Computed values

SrAuF₅ (space group P1̄), cell parameters taken from CaAuF₅ by r²SCAN -> minimum optical phonon frequency ω_min at the Γ point (imaginary modes negative) -173.0 1/cm, orientationally averaged electronic relative permittivity εr,∞ 2.313, n∞ (orientational average) 1.521
In2AlNAs2 (space group P3m1) by r²SCAN -> minimum optical phonon frequency ω_min at the Γ point (imaginary modes negative) 39.71 1/cm
Rb3SbSe4 (space group I-43m) by BEEF-vdW -> minimum optical phonon frequency ω_min at the Γ point (imaginary modes negative) 39.05 1/cm
VTiSiC₃ (space group P3m1), +3.6% [112̄0]/[11̄00] shear strain by HISS -> minimum optical phonon frequency ω_min at the Γ point (imaginary modes negative) 116.1 1/cm
Mg₂HgZn₃Te₆ (space group P3m1) by r²SCAN -> minimum optical phonon frequency ω_min at the Γ point (imaginary modes negative) 19.21 1/cm
Ba₃FeNb₂O₉ (space group P3̄m1) by GGA-PBEsol -> minimum optical phonon frequency ω_min at the Γ point (imaginary modes negative) 95.60 1/cm
SnO2 (space group Pnma) by r²SCAN -> minimum optical phonon frequency ω_min at the Γ point (imaginary modes negative) 33.38 1/cm, orientationally averaged electronic relative permittivity εr,∞ 3.798, n∞ (orientational average) 1.949 [observed: SnO2 (rutile, P42/mnm): electronic permittivity 3.9; SnO2 (tetragonal, P42/mnm): refractive index 1.997 (293 K)]
MgBiO₃ (space group R3̄), -2% isotropic strain within the (101̄0) plane by r²SCAN -> minimum optical phonon frequency ω_min at the Γ point (imaginary modes negative) 96.14 1/cm
In₄P₃Sb (space group I4̄2m) by GFN1-xTB (tight binding) -> minimum optical phonon frequency ω_min at the Γ point (imaginary modes negative) 26.33 1/cm
Heusler TiNi₂In by MACE-MPA-0 (machine-learned potential) -> minimum optical phonon frequency ω_min at the Γ point (imaginary modes negative) 111.6 1/cm
CdGa₂Se₂ (space group R3̄m) by r²SCAN -> minimum optical phonon frequency ω_min at the Γ point (imaginary modes negative) 11.45 1/cm
TiIrCo₂ (space group P4/mmm) by PET-OMat-S (machine-learned potential) -> minimum optical phonon frequency ω_min at the Γ point (imaginary modes negative) 161.8 1/cm
Si5C3 (space group R3m), +2% uniaxial strain along [0001], other dimensions held by r²SCAN -> minimum optical phonon frequency ω_min at the Γ point (imaginary modes negative) 110.7 1/cm
H4PbNCl3 (space group R3) by rev-vdW-DF2 -> minimum optical phonon frequency ω_min at the Γ point (imaginary modes negative) 61.66 1/cm
CaLa2Ga3 (space group P4/mmm), -1.2% uniaxial strain along [001] by GGA-PBEsol -> minimum optical phonon frequency ω_min at the Γ point (imaginary modes negative) 56.91 1/cm
InTlAl₃Sb₅ (space group Imm2) by LDA -> minimum optical phonon frequency ω_min at the Γ point (imaginary modes negative) 29.23 1/cm